First-principles data

Formula  Space group  Theory  Result
Cu2MnZr8(PO4)12  P-1  HSE06  sizes of the largest moments within atomic spheres (Mn) 4.44 μB
tetragonal iridium molybdenum silicide Ir$_{2}$MoSi  P4/mmm  HSE06  sizes of the largest moments within atomic spheres (Mo) 0.98 μB
C32H34N4O2  P-1  HSE06  sizes of the largest moments within atomic spheres (O) 0.27 μB; sizes of the largest moments within atomic spheres (N) 0.24 μB
monoclinic barium magnesium molybdenum oxide Ba$_{3}$MgMo$_{2}$O$_{9}$  C2  HSE06  sizes of the largest moments within atomic spheres (Mo) 0.46 μB
monoclinic cerium chromium fluoride CeCrF$_{5}$  C2/c  HSE06  sizes of the largest moments within atomic spheres (Cr) 3.11 μB; sizes of the largest moments within atomic spheres (Ce) 0.94 μB
Ag5Mn2F12  C2/m  HSE06  sizes of the largest moments within atomic spheres (Mn) 3.27 μB; sizes of the largest moments within atomic spheres (Ag) 0.58 μB
triclinic thallium indium vanadium bromide Tl$_{2}$InVBr$_{6}$  P-1  HSE06  sizes of the largest moments within atomic spheres (V) 1.85 μB
monoclinic C$_{12}$H$_{16}$Cl$_{2}$CuN$_{4}$O$_{4}$  P2$_{1}$/c  HSE06  sizes of the largest moments within atomic spheres (Cu) 0.76 μB
triclinic potassium sodium manganese chloride KNa$_{2}$MnCl$_{6}$  P1  HSE06  sizes of the largest moments within atomic spheres (Mn) 3.77 μB
rhombohedral Rb$_{7}$N$_{12}$Cl  R-3  HSE06  sizes of the largest moments within atomic spheres (N) 0.16 μB
InB4O7  Pmn21  HSE06  sizes of the largest moments within atomic spheres (In) 0.19 μB
cubic strontium magnesium titanium oxide Sr$_{4}$MgTi$_{3}$O$_{12}$  Im-3m  HSE06  sizes of the largest moments within atomic spheres (O) 0.20 μB
rhombohedral FrCr(SeO$_{4}$)$_{2}$  R-3  HSE06  sizes of the largest moments within atomic spheres (Cr) 2.47 μB
monoclinic NH$_{4}$NaMnP$_{2}$O$_{7}$·3H$_{2}$O  Cc  HSE06  sizes of the largest moments within atomic spheres (Mn) 4.29 μB
TiV(PO4)2  P1  HSE06  sizes of the largest moments within atomic spheres (V) 2.33 μB; sizes of the largest moments within atomic spheres (Ti) 0.68 μB
rhombohedral strontium iron oxide Sr$_{3}$Fe$_{2}$O$_{8}$  R-3m  HSE06  sizes of the largest moments within atomic spheres (Fe) 2.35 μB; sizes of the largest moments within atomic spheres (O) 0.20 μB